Within r2SCAN+rVV10, Cd2 Cl8 Cs3 Rb1 [P$\bar{3}$m1] is found to have a mean net atomic charge of Cs from Bader analysis of 0.89 e, a mean net atomic charge of Rb from Bader analysis of 0.84 e, a mean net atomic charge of Cd from Bader analysis of 1.16 e and a mean net atomic charge of Cl from Bader analysis of -0.73 e.
Rb$_{2}$C$_{3}$O$_{3}$N$_{3}$H [Cmcm] was studied in r2SCAN, where its mean atoms-in-molecules (AIM) basin volume for Rb equals 25.4 Å3, its mean atoms-in-molecules (AIM) basin volume for C equals 4.5 Å3, its mean atoms-in-molecules (AIM) basin volume for O equals 16.7 Å3, its mean atoms-in-molecules (AIM) basin volume for N equals 15.8 Å3 and its mean atoms-in-molecules (AIM) basin volume for H equals 2.3 Å3.
The (001) facet of Co1 Si2 Y1 [Cmcm] (terminated by Co1 Si2 Y1 over Co1 Si2 Y1) was studied in r2SCAN, where its direction-averaged surface stress (tensile positive) equals 2.3 N/m.
Within r2SCAN+rVV10, C1 Cs1 Er6 I12 [R$\bar{3}$] (remark: 4f levels left out) is found to have a distance to the convex hull of 3 meV per atom, a ρ$_{calc}$ of 6.26 g/cm3, a net magnetic moment excluding 4f moments of 0.00 μB per formula unit and a formation energy with SOC of -1.459 eV atom⁻¹.
Within r2SCAN+rVV10, the (10$\bar{1}$1) facet of rhombohedral bismuth (terminated by Bi over Bi) is found to have a displacement of surface bismuth atoms away from the middle of the slab of 0.09 Å.
La2 Sn1 Zn7 [P$\bar{4}$m2] was studied in r2SCAN (remark: metallic, and in good metals electrons carry most of the heat), where its K/μ equals 1.81, its longitudinal acoustic velocity equals 4.29 km/s, its S-wave velocity V$_{S}$ equals 2.42 km/s, its v$_{m}$ equals 2.69 km/s, its Debye temp. equals 295 K and its glass limit of κ$_{lat}$ equals 0.69 W/m-K.
Within r2SCAN, BaPd3In2 [P6/mmm] is found to have an imaginary dielectric function ε$_{2}$ (interband only) at 3 eV of 9.6 and an imaginary dielectric function ε$_{2}$ (interband only) at 5 eV of 5.1.
Within PBEsol, Na4 S1 Se1 [P4/mmm] (1/1 superlattice) is found to have an orientation-averaged phonon thermal conductivity at 300 K of 3.576 W/m-K, a κ$_{ph}$(300 K) perpendicular to the c axis of 3.678 W/m-K, a phonon thermal conductivity along the c-axis at 300 K of 3.372 W/m-K and an isotopically pure lattice thermal conductivity κ$_{pure}$ at 300 K, averaged over x, y and z of 3.602 W/m-K.
The (0001) surface of TlHg3Cd3GeAs3S12 [R3] was studied in r2SCAN+rVV10, where its γ$_{surf}$ equals 0.5 J/m2.
Within r2SCAN with HSE06 band edges, a vacant Fe site in orthorhombic iron disilicide (Wyckoff position 8f (0, 0.19, 0.19), at the chemical potential limit most favorable to the defect) is found to have an E$_{f}$(q = +1, E$_{F}$ = E$_{VBM}$) of 2.03 eV and an E$_{f}$(q = 0, E$_{F}$ = E$_{VBM}$) of 2.66 eV.
Within PET-OMAD-S+D3(BJ) (machine-learned potential), Al4 As3 Sb1 [Pmm2] is found to have a Debye temperature from elastic wave velocities of 335.9 K.
Within MACE-MPA-0 (machine-learned potential), Ta11Cr [Cmmm] (+0.8% biaxial strain in the (001) plane) is found to have an E$_{strain}$ of 1.538 meV per atom and an average in-plane normal stress (+ tensile, − compressive) of 1.716 GPa.
Within r2SCAN with spin–orbit coupling, conduction electrons in In1 Se1 Te2 [P2$_{1}$/m] (remark: The undoped crystal's own electrons and holes change the coefficient by 10 μV/K or more up to 10²¹ per cm³ at 300 K, up to 10²¹ at 600 K and up to 10²¹ at 900 K, and the second set's often at heavier doping and lower temperature too. Those values, of which some even have their sign reversed, hang on the overlap, and on giving electrons and holes the same relaxation time. r2SCAN can close a real gap) is found to have a Seebeck coefficient (1e+20 cm⁻³ doping, 900 K) of 0 μV/K and a Seebeck coefficient (1e+21 cm⁻³ doping, 900 K) of 3 μV/K.
Within r2SCAN+rVV10, Ba3 Br8 Eu1 [I4/mmm] is found to have an E$_{VBM}$ − E$_{VBM}$(opposite spin) of 3.16 eV and an onset of opposite-spin states above the bottom of the conduction band of 0.12 eV.
Within r2SCAN, Mn1 Sc3 Se6 [R$\bar{3}$] is found to have a 3d orbital population per Mn atom (occupied states) of 5.3, a Mn 3d-band center vs. VBM (occupied states) of -3.18 eV, a 3d orbital population per Sc atom (occupied states) of 1.6, a 4p orbital population per Se atom (occupied states) of 4.8 and a Se 4p-band center vs. VBM (occupied states) of -2.59 eV.
Within r2SCAN+rVV10, Ca4 P2 Te1 [I$\bar{4}$2d] (T = 600 K) is found to have a lattice component of thermal conductivity (κ$_{l}$) of 1.1 W/m-K, an isotopically pure lattice thermal conductivity of 1.1 W/m-K, a phonon thermal conductivity for a grain size of 100 nm of 1.0 W/m-K, a lattice contribution to the thermal diffusivity of 0.69 mm²/s, a volumetric specific heat at constant volume of 1.60 MJ/(m³ K) and a heat-capacity-weighted anharmonic linewidth-to-frequency ratio in percent of 4.6.
Within optB86b-vdW, B1 Fe2 O12 P3 [P6$_{3}$/m] is found to have a calculated min. direct gap of 1.32 eV.
Within r2SCAN, spinel magnesium chromite is found to have a formation energy from the elements of -2.6 eV atom⁻¹. In the lab, MgCr2O4 (Fd-3m) shows a formation enthalpy of -1771.1 kJ/mol (spinel, 298 K).
Within r2SCAN+U, a randomly mixed alloy of Gd$_{0.5}$Dy$_{0.5}$VO$_{3}$ [Pnma] (remark: One of its two starts of the spins gave no result, and may have been far lower, so its energies are only upper limits) is found to have an average sphere-integrated spin moment magnitude per Gd atom without Dy 4f moments of 6.84 μ_B and an average sphere-integrated spin moment magnitude per V atom without Dy 4f moments of 1.51 μ_B.
Al3 Zr2 [P4/m] was studied in r2SCAN, where its V/N equals 19 Å³ per atom.
Within r2SCAN, B2 HfCo [Pm-3m] is found to have a ρ$_{calc}$ of 12.39 g/cm3, a decomposition energy (negative if stable) of -169 meV per atom, an E$_{coh}$ of 5.96 eV atom⁻¹ and an electronic DOS g(E$_{F}$) of 0.38 per eV per atom.
Hg2 Mo1 O6 Se1 [Pbcm] was studied in HSE06, where its calculated min. direct gap equals 3.16 eV, its calculated energy gap including spin-orbit interaction equals 3.07 eV and its calculated lowest direct bandgap including spin-orbit interaction equals 3.16 eV.
BaPbBr2F2 [P4mm] was studied in r2SCAN shifted to the HSE06 gap, where its direct-transition absorption onset at α = 1 × 10⁴ cm⁻¹ equals 4.40 eV, its calculated absorption onset relative to the band gap equals 0.09 eV, its direct-transition absorption onset at α = 10 × 10⁴ cm⁻¹ equals 5.16 eV, its optical absorption coefficient for vertical transitions at a wavelength of 589 nm equals 0.00 per μm and its η$_{max}$ of an ideal 0.5 μm thick solar cell (direct transitions only) equals 0.0 %.
Within r2SCAN+rVV10, Co1 I1 Te2 [P$\bar{1}$] is found to have a magnitude of C$_{Q}$(I) of 713 MHz and a highest-frequency I NQR line of 214 MHz.